First-principles data

Formula  Space group  Case  Theory  Result
CaAs2O6  #162  -  r2SCAN  bulk modulus 133 GPa
SrB2O3F2  #150  -  G0W0 with the Bethe-Salpeter equation (from r2SCAN)  energy of the lowest direct exciton by G0W0 and the Bethe-Salpeter equation 9.90 eV; computed binding energy of the exciton that the optical gap counts 0.95 eV
c-In2O3  -  Cd incorporated on the In sublattice, 24d site (0.28, 0, 0.25), growth conditions most favorable to the defect  r2SCAN with HSE06 band edges  formation energy with Fermi level in mid gap 1.73 eV
CaCrO4(100) (I41/amd)/Ca2PI(0001) (R-3m) stack  -  -  r2SCAN+rVV10  work of separation 0.153 J/m²; shortest distance across 3.13 Å; interface dipole 0.233 eV
Rb2UO2I4  #12  -  r2SCAN+rVV10  quadrupole coupling size (I) 264 MHz; highest NQR line (I) 70.2 MHz
KCu4AsS4  P21  on the r2SCAN structure  r2SCAN with independent particles and HSE06's gap, where absorption reaches 1 per μm  computed optical gap 2.35 eV
RbAlF4(100) (P4/mbm)/MoTe2(0001) (P63/mmc) junction  -  -  r2SCAN+rVV10 with HSE06 band edges  valence offset (film less substrate) -4.93 eV; conduction offset (film less substrate) 3.52 eV
CoPtNi2  #139  -  EAM (force field)  elastic constant C44 98.28 GPa; Poisson's ratio (Hill average) 0.361; longitudinal speed of sound in a polycrystal 4.654 km/s; transverse speed of sound in a polycrystal 2.172 km/s; elastic Debye temperature 321.8 K
CrNi5Rh6  #65  -  r2SCAN  resistivity times mean free path along worst axis 7.71 ×10⁻¹⁶ Ω m²; spin polarisation of current -13 %
La8Ir4Ag  C2/m  193Ir Mössbauer spectrum  r2SCAN  mean isomer shift against Ir metal 3.37 mm/s
r-BN  -  -2% uniaxial deformation along [11-20]  rev-vdW-DF2  lowest optical phonon at the zone centre (negative if imaginary) 736.7 cm⁻¹
ilmenite-type ZnMnO3  -  600 K  r2SCAN+U  frequency below which heat is carried (50%) 75 cm-1; frequency below which heat is carried (90%) 252 cm-1
Ti2GeSi  #11  Ti 2p core level, reference: titanium, in space group 194  r2SCAN  binding energy from the Fermi level 454.02 eV; binding energy shift 0.22 eV; initial state part of the shift 0.17 eV; screening part of the shift 0.05 eV
MgZn4O5  I4/mmm  +1.5% biaxial strain in the (100) plane  r2SCAN  lattice constant c 21.64 Å; density 6.157 g/cm³; mean distance to the nearest neighbour 2.134 Å; shortest distance from O to its first shell of neighbours 2.130 Å; longest distance from O to its first shell of neighbours 2.192 Å; strain normal to the (100) plane -1.108 %
Sr2Pt3  #71  -  r2SCAN  resistivity times mean free path along worst axis 51.4 ×10⁻¹⁶ Ω m²
Y2GeSi (001)  #11  -  r2SCAN  work function 2.40 eV